Calculations on trigonal O₆P₂Ra (space group P3̄1m, No. 162) (with the lattice vectors of RaAs₂O₆) with r²SCAN yield an average nearest-neighbour interatomic distance of 1.907 Å and an average P-site bond length (6 nearest neighbors) of 1.790 Å.

With r²SCAN, we obtain for rutile GeO2 (space group P42/mnm) (+2% uniaxial strain along [001], other dimensions held) an average nearest-neighbour interatomic distance of 1.903 Å, a shortest bond length from O to its first coordination sphere of 1.903 Å and a maximum distance from O to its first-shell neighbors of 1.910 Å.

Calculations on a free-standing 2D crystal of monoclinic F₈MgO₂V₂ (space group C2/m, No. 12) (1-layer) with r2SCAN+D3(BJ) yield an average nearest-neighbour interatomic distance of 1.753 Å, a thickness d from the bottommost to the topmost atom of 6.047 Å, a cell length a of 6.403 Å and a lattice constant b of 8.448 Å.

Calculations on rhombohedral Au₂PdY₄Zn (space group R3̄m, No. 166) (with the lattice vectors of Y₄PdCu₂Zn) with r²SCAN yield an average nearest-neighbour interatomic distance of 2.991 Å and an average Au-site bond length (14 nearest neighbors) of 3.233 Å.

Calculations on TiAu4Ag (space group C2/m) (on the lattice of HfAu4Ag) with GGA-PBEsol yield an average nearest-neighbour interatomic distance of 2.829 Å and an average Ti-site bond length (10 nearest neighbors) of 2.855 Å.

With r2SCAN+rVV10, we obtain for a free-standing 2D crystal of rhombohedral Ge₂O₃ (space group R3̄, No. 148) (1-layer) an average nearest-neighbour interatomic distance of 1.905 Å, a thickness d from the bottommost to the topmost atom of 4.096 Å and a cell length a of 4.843 Å.

Calculations on wurtzite MgTe (space group P6₃mc, No. 186) (+1.5% [112̄0]/[11̄00] shear strain) with r²SCAN yield an average nearest-neighbour interatomic distance of 2.796 Å, a shortest bond length from Te to its first coordination sphere of 2.796 Å and a maximum distance from Te to its first-shell neighbors of 2.805 Å.

With GGA-PBEsol, we obtain for monoclinic Mg₅Sn₂ (space group C2/m, No. 12) (with the lattice vectors of In₅Sn₂) an average nearest-neighbour interatomic distance of 3.191 Å and an average Mg-site bond length (12 nearest neighbors) of 3.323 Å.

With GGA-PBEsol, we obtain for a (010) film of Ir2Pt (about 12 Å thick, with Cu for the outermost Ir) an average nearest-neighbour interatomic distance of 2.648 Å, a thickness d from the bottommost to the topmost atom of 9.457 Å and a nearest-neighbor distance between a substituted site and the rest of the film of 2.612 Å.

With r²SCAN, we obtain for In2Al3P5 (space group R3m) (on the lattice of Ga2Al3P5) an average nearest-neighbour interatomic distance of 2.324 Å and an average In-site bond length (4 nearest neighbors) of 2.437 Å.

With GGA-PBEsol, we obtain for rhombohedral Al₄AsGaSb₄ (space group R3m, No. 160) (+3% biaxial strain in (0001), no Poisson relaxation) an average nearest-neighbour interatomic distance of 2.646 Å, a shortest bond length from Al to its first coordination sphere of 2.482 Å and a maximum distance from Al to its first-shell neighbors of 2.702 Å.

Calculations on the (110) face of tetragonal Ni₂Ti₃W (space group P4/mmm, No. 123) (6.6 Å thin film) with r²SCAN yield an average nearest-neighbour interatomic distance of 2.537 Å, a distance between the top and bottom atomic planes of the slab of 4.410 Å and a shortest interatomic distance d_min of 2.406 Å.